DFT results

Task: estimate the r²SCAN result for Sr2Au2In3 (C2/m).
Answer: conventional cell volume (Z = 2) 369.7 Å³

Task: estimate the MACE-MPA-0 (machine-learned potential) result for tetragonal Pb2CuTlO5 (P4/mmm).
Answer: volume of the unit cell (Z = 1) 130.5 Å³

Task: estimate the r²SCAN result for orthorhombic InB3AsSb3 (Amm2).
Answer: volume of the conventional unit cell (Z = 2) 333.6 Å³

Q: What does HSEsol give for auricupride (Cu3Au)?
A: The unit cell volume is 51.60 Å³ and the number of atoms in the cell is 4.

Q: What does r²SCAN give for cubic La6Ni6P17 (I-43m)?
A: The conventional cell volume is 1060 Å³ and the number of atoms in the cell is 58.

Q: What does revPBE give for tetragonal SrAlS2F (P4/mmm)?
A: The unit cell volume (5 atoms) is 92.97 Å³.

Task: estimate the r2SCAN+D3(BJ)-ATM result for monoclinic C5H8Cl8Nb2O5 (P2_1/c).
Answer: unit-cell volume 1792 Å³ and number of formula units Z 4

Task: estimate the PET-OMat-S+D3(BJ) (machine-learned potential) result for Li2ZnSiS4 (Pmn21).
Answer: unit cell volume 299.1 Å³ and number of atoms in the cell 16

Task: estimate the rVV10 result for trigonal AsSeCl (P3m1).
Answer: volume of the conventional unit cell 73.95 Å³ and number of formula units Z 1

Q: What does revTPSS give for tetragonal magnesium manganese(III) oxide (MgMn2O4) (I4_1/amd)?
A: The unit-cell volume (28 atoms) is 305.8 Å³ and the volume per atom is 10.92 Å³.

Q: What does r²SCAN give for tetragonal Ti3PtCo2 (P4/mmm) (remark: doubtful)?
A: The unit cell volume is 84.02 Å³ and the number of formula units Z is 1.

Task: estimate the GFN1-xTB (tight binding) result for InGa4P5 (Imm2).
Answer: unit cell volume 459.2 Å³, number of formula units Z 2 and volume per atom 22.96 Å³

Q: What does MACE-MPA-0 (machine-learned potential) give for monoclinic Ta3NbSe10 (Cm)?
A: The volume of the conventional unit cell is 791.0 Å³ and the number of formula units Z is 2.

Q: What does r2SCAN+D3(BJ) give for BiSbTe2I2 (Pm)?
A: The unit cell volume is 225.3 Å³ and the number of atoms in the cell is 6.

Q: What does r²SCAN give for orthorhombic Sc3CoC4 (Immm)?
A: The volume of the conventional unit cell (16 atoms) is 176.5 Å³ and the volume per atom is 11.03 Å³.

Task: estimate the rev-vdW-DF2 result for SnGeSb8Te14 (P2/m).
Answer: volume of the unit cell 768.1 Å³, number of atoms in the cell 24 and volume per atom 32.00 Å³

Q: What does DFT-LDA give for cubic Al2Mo (Fm-3m)?
A: The unit cell volume (12 atoms) is 211.2 Å³.

Task: estimate the r2SCAN+rVV10 result for orthorhombic HfSnO3 (Amm2).
Answer: cell volume 140.8 Å³ and number of atoms in the cell 10

Task: estimate the PBE0 result for monoclinic Ca2AgCdO4 (C2/m).
Answer: unit-cell volume (16 atoms) 215.2 Å³

Q: What does r²SCAN give for Na6Ca4(O2)(SO4)6 (P1)?
A: The volume of the unit cell (42 atoms) is 530.5 Å³ and the volume per atom is 12.63 Å³.

Q: What does GGA-PBE give for hexagonal CaFe2In3Al6 (P6/mmm)?
A: The unit cell volume is 243.7 Å³, the number of atoms in the cell is 12 and the volume per atom is 20.31 Å³.

Task: estimate the r²SCAN result for tetragonal ThOsSi (P4/nmm).
Answer: unit cell volume 124.9 Å³ and number of formula units Z 2

Q: What does MACE-MPA-0 (machine-learned potential) give for tetragonal ordered W0.5Mo0.5Ge0.5Si1.5 (P4mm)?
A: The volume of the conventional unit cell is 83.81 Å³, the number of atoms in the cell is 6 and the volume per atom is 13.97 Å³.

Q: What does r²SCAN give for In4AlP2As3 (I-4m2)?
A: The cell volume V (20 atoms) is 523.5 Å³.

Task: estimate the r2SCANh result for monoclinic Na2AuCoO4 (Pm).
Answer: cell volume 110.1 Å³ and number of atoms in the cell 8

Task: estimate the RPBE result for tetragonal Ti2MnCo (P4/mmm).
Answer: unit cell volume 53.56 Å³, number of formula units Z 1 and volume per atom 13.39 Å³

Q: What does Stillinger-Weber (force field) give for rhombohedral CdZnSeS (R3m)?
A: The unit cell volume (hexagonal axes) is 283.2 Å³ and the number of formula units Z is 3.

Q: What does PET-OMat-S (machine-learned potential) give for cubic ScNi2 (Fd-3m)?
A: The conventional cell volume is 327.6 Å³, the number of formula units Z is 8 and the volume per atom is 13.65 Å³.

Task: estimate the rev-vdW-DF2 result for KCu2S2 (Imm2).
Answer: volume of the conventional unit cell (Z = 2) 244.0 Å³

Task: estimate the GGA-PBEsol result for cubic Ca3AsBr3 (Pm-3m).
Answer: unit cell volume (Z = 1) 201.5 Å³

Task: estimate the PET-OMat-S (machine-learned potential) result for Y5Cu4Al (P4/mmm).
Answer: cell volume V (Z = 1) 214.5 Å³

Task: estimate the rSCAN result for Fe3Co2Ni (P-3m1).
Answer: unit cell volume 68.21 Å³ and number of formula units Z 1